Calculated properties

B2 ruthenium aluminide by r2SCAN+rVV10 → unit cell volume 26.36 Å³, number of atoms in the cell 2
LaPt2Si (R-3m) by PBEsol → cell volume V (hexagonal axes, Z = 3) 238.8 Å³
Ag2ZnGeS2Se2 (Fmm2) by SevenNet-l3i5 (machine-learned potential) → unit cell volume 764.2 Å³, number of formula units Z 4
CdZn3W4O16 (P2) by r²SCAN → unit-cell volume 272.7 Å³, number of atoms in the cell 24
NaBiTc2O6 (R3) by HSE06 → unit cell volume (hexagonal axes, Z = 3) 358.2 Å³
NaBaHfNbO6 (F-43m) by SevenNet-0 (machine-learned potential) → cell volume (Z = 4) 556.5 Å³
CdZn(CO3)2 (P-3) by r²SCAN → volume of the unit cell 311.7 Å³, number of formula units Z 3
cadmium metatantalate (Imm2) by MACE-MPA-0 (machine-learned potential) → unit cell volume 238.9 Å³, number of formula units Z 2
tetragonal erbium orthophosphate by revTPSS → volume of the unit cell (Z = 4) 282.2 Å³
lanthanum yttrium vanadium oxide LaYV2O8 (I-4m2) by WC → unit cell volume 338.4 Å³, number of atoms in the cell 24
Cr5Ge3 (I4/mcm) by RPBE → conventional cell volume (32 atoms) 437.8 Å³, volume per atom 13.68 Å³
CrH(NH2)2 (C2/c) by r²SCAN → unit-cell volume 271.0 Å³, number of formula units Z 4